Calculated properties

We ran hybrid DFT (HSE06) on K3Cl2I (space group P-3m1) and found that its electron effective mass m* is 0.41 mₑ.
We ran r²SCAN+U on triclinic Sc<sub>7</sub>V<sub>9</sub>O<sub>24</sub> (space group P1) and found that its electron effective mass m* is 25.00 mₑ.
When hexagonal caesium nickel chloride (space group P6<sub>3</sub>/mmc) is calculated with r²SCAN+U+rVV10, the electron effective mass m* is 13.00 mₑ.
We ran PBEsol+D3(BJ) on tetragonal AlB<sub>4</sub>N<sub>5</sub> (space group I-4) and found that its electron effective mass m* is 0.40 mₑ.
When monoclinic C<sub>20</sub>H<sub>15</sub>BrO<sub>3</sub>S (space group P2<sub>1</sub>) is calculated with r²SCAN+rVV10, the electron effective mass m* is 46.00 mₑ.
When orthorhombic Pb<sub>3</sub>TeO<sub>4</sub>I<sub>2</sub> (space group Amm2) is calculated with r²SCAN+rVV10, the electron effective mass m* is 0.39 mₑ.
When Ga2B4As3Sb3 (space group P3m1) is calculated with DFT (r2SCAN), the electron effective mass m* is 0.16 mₑ.
When orthorhombic C<sub>6</sub>H<sub>6</sub>O<sub>7</sub> (space group P2<sub>1</sub>2<sub>1</sub>2<sub>1</sub>) is calculated with r²SCAN+rVV10 (remark: doubtful), the electron effective mass m* is 6.00 mₑ.
We ran DFT (r2SCAN) on trigonal CaAg<sub>2</sub>Se<sub>2</sub> (space group P-3m1) and found that its electron effective mass m* is 0.16 mₑ.
We ran AK13 on monoclinic Cd<sub>2</sub>HgZnTe<sub>4</sub> (space group Cm) and found that its electron effective mass m* is 0.13 mₑ.
We ran r²SCAN+rVV10 on C10H16N4O2 (space group P-1) and found that its electron effective mass m* is 28.00 mₑ.
When rhombohedral dicopper sulfide (space group R-3m) is calculated with DFT (r2SCAN), the electron effective mass m* is 0.28 mₑ.
We ran DFT (r2SCAN) on K2Sn(SO4)2 (space group R-3m) and found that its electron effective mass m* is 1.20 mₑ.
When monoclinic ZnMo<sub>2</sub>O<sub>7</sub> (space group P2<sub>1</sub>) is calculated with DFT (r2SCAN), the electron effective mass m* is 11.00 mₑ.
When rhombohedral Ba<sub>2</sub>YWO<sub>6</sub> (space group R-3m) is calculated with r²SCAN+U, the electron effective mass m* is 0.95 mₑ.
We ran rVV10 on orthorhombic SnBrI (space group Pnma) and found that its electron effective mass m* is 0.41 mₑ.